Computed values

## Sc₄In₃Sn (space group No. 25)
r²SCAN results
distance to the convex hull: 96 meV atom⁻¹
atomization energy per atom: 3.82 eV per atom
Fermi-level density of states: 0.85 per eV per atom
unrenormalised electronic heat capacity coefficient: 16.08 mJ/(mol K²)
density: 5.53 g/cm³
formation energy per atom including spin-orbit coupling: -0.508 eV per atom

## La₄In (space group No. 14)
r²SCAN results
distance to the convex hull: 54 meV atom⁻¹
atomization energy per atom: 3.88 eV per atom
Fermi-level density of states: 1.08 per eV per atom
unrenormalised electronic heat capacity coefficient: 12.80 mJ/(mol K²)
density: 6.63 g/cm³

## La₂YPt₄Ge₃ (space group No. 115)
r²SCAN results
distance to the convex hull: 111 meV atom⁻¹
atomization energy per atom: 5.70 eV per atom
Fermi-level density of states: 0.68 per eV per atom
unrenormalised electronic heat capacity coefficient: 16.1 mJ/(mol K²)
density: 10.84 g/cm³
formation energy per atom including spin-orbit coupling: -1.043 eV per atom

## Zr₄ZnGa (space group No. 124)
r²SCAN results
distance to the convex hull: 20 meV atom⁻¹
atomization energy per atom: 4.86 eV per atom
Fermi-level density of states: 0.99 per eV per atom
unrenormalised electronic heat capacity coefficient: 14.04 mJ/(mol K²)
density: 6.84 g/cm³

## YZnAl (space group No. 194)
r²SCAN results
distance to the convex hull: 9 meV atom⁻¹
atomization energy per atom: 3.57 eV per atom
Fermi-level density of states: 0.57 per eV per atom
unrenormalised electronic heat capacity coefficient: 3.99 mJ/(mol K²)
density: 4.86 g/cm³

## SrCaLa14 (space group P4/mmm)
r²SCAN results
distance to the convex hull: 22 meV atom⁻¹
atomization energy per atom: 3.66 eV per atom
Fermi-level density of states: 0.88 per eV per atom
unrenormalised electronic heat capacity coefficient: 33.1 mJ/(mol K²)
density: 5.38 g/cm³

## Ta₄V₃Rh (space group No. 123)
r²SCAN results
distance to the convex hull: 66 meV atom⁻¹
atomization energy per atom: 6.60 eV per atom
Fermi-level density of states: 0.91 per eV per atom
unrenormalised electronic heat capacity coefficient: 17.20 mJ/(mol K²)
density: 13 g/cm³
formation energy per atom including spin-orbit coupling: -0.198 eV per atom

## MgPd₂Zn₅ (space group No. 55)
r²SCAN results
distance to the convex hull: 46 meV atom⁻¹
atomization energy per atom: 2.53 eV per atom
Fermi-level density of states: 0.28 per eV per atom
unrenormalised electronic heat capacity coefficient: 5.36 mJ/(mol K²)
density: 8.14 g/cm³